| crystal | space group | case | theory | remark | result |
|---|---|---|---|---|---|
| Ni2CuAsO6 | R3, #146 | - | r²SCAN+U and HSE06 | - | frequency of the strongest IR mode 494 cm⁻¹; intensity of the strongest infrared line 2058 km/mol; ΣI_IR 8126 km/mol; wavenumber of the highest-lying longitudinal polar phonon 699 cm⁻¹ |
| (121)-oriented TlGe2Te3 surface | Imm2, #44 | - | r²SCAN | perhaps lowered by a distortion | γ_surf 0.17 J m⁻² |
| wurtzite BeO | - | interstitial Li atom (Li_i) | r²SCAN with HSE06 band edges | further charges may be stable | N_unpaired (q = +1) 0.00; N_unpaired (q = 0) 1 |
| Mg2SeS | P-4m2, #115 | - | r²SCAN shifted to the HSE06 gap | - | refractive index at 589 nm (E ⊥ c) 2.09; n (E ∥ c, λ = 589 nm) 2.10 |
| Cr3GaMn2O8 | R-3m, #166 | - | r²SCAN+U | - | valence band edge splitting ΔE_v between spin channels 0.20 eV; absolute difference between majority- and minority-spin CBM energies 0.20 eV |
| C24H22Cu2I2N4 | P-1, #2 | - | r²SCAN+rVV10 | - | number of 2p electrons per nitrogen atom in filled states 3.2; occupied N 2p band center relative to the valence band maximum -6.26 eV; number of 1s electrons per hydrogen atom in filled states 0.7; occupied H 1s band center relative to the valence band maximum -6.88 eV; number of 3d electrons per copper atom in filled states 9.8; occupied Cu 3d band center relative to the valence band maximum -1.52 eV |
| ThIn2Br6 | C2/c, #15 | holes | r²SCAN+SOC | - | S (600 K, doping 1e+18 cm⁻³) 738 μV/K; S (600 K, doping 1e+19 cm⁻³) 539 μV/K; S (600 K, doping 1e+20 cm⁻³) 340 μV/K; S (600 K, doping 1e+21 cm⁻³) 139 μV/K |
| Sn2PO4Cl | Cmcm, #63 | - | r²SCAN+rVV10 | - | enthalpy of formation -1.89 eV atom⁻¹ |